Computed values

| Compound | Space group | Functional | Result |
|---|---|---|---|
| NiPtF6 | Fm-3m, cubic | r2SCAN | net magnetic moment 0.00 μB per formula unit |
| MgSb8 | R-3, rhombohedral | r2SCAN+rVV10 | magnetic moment 0.00 μB per formula unit |